Calculated properties

Crystal, Symmetry, Functional, Result
MnNiIrAl, "F-43m, #216", r2SCAN, unit cell volume 209.1 Å³; number of formula units Z 4
Ge5C, "I-4m2, #119", optB88-vdW, unit cell volume (12 atoms) 240.2 Å³
Ta2Ru3Al, Cmmm, PBEsol, unit cell volume 176.7 Å³; number of atoms in the cell 12
InGaBiI, "P63mc, #186", vdW-DF-cx, unit cell volume (8 atoms) 294.4 Å³
Sc2TiNbCN3, "P63mc, #186", PBEsol, unit-cell volume 168.6 Å³; number of atoms in the cell 16
LiTaN2, "P-3m1, #164", r2SCAN, conventional cell volume (Z = 2) 91.28 Å³; volume per atom 11.41 Å³
(AsBr3)2(As4O4S2), "C2, #5", r²SCAN+D4, unit cell volume 1051 Å³; number of formula units Z 2; volume per atom 29.20 Å³
FeCoNi3, "Imm2, #44", r2SCAN, unit cell volume 108.1 Å³; number of atoms in the cell 10; volume per atom 10.81 Å³
MgZn2Te3, "Cmc21, #36", PBEsol, cell volume 711.0 Å³; number of formula units Z 4
YFe2Si2, "I4/mmm, #139", vdW-DF3-opt2, unit cell volume (Z = 2) 146.8 Å³; volume per atom 14.68 Å³
V3W2Al, "P4/mmm, #123", HSE06, unit cell volume (Z = 1) 85.60 Å³
La3YS8, P1, PET-OMat-S (machine-learned potential), cell volume (Z = 1) 308.8 Å³; volume per atom 25.73 Å³
Ga6P5SCl, "Pmn21, #31", r²SCAN+D4, unit cell volume (26 atoms) 548.9 Å³
Ge2Si, "I41/amd, #141", PET-OMat-S (machine-learned potential), unit-cell volume 270.4 Å³; number of atoms in the cell 12
ZrScAg8, "C2/m, #12", PET-MAD-S 1.6 (machine-learned potential), volume of the conventional unit cell (Z = 2) 364.6 Å³
CoAl3, P42/mnm, PBE, conventional cell volume (16 atoms) 245.3 Å³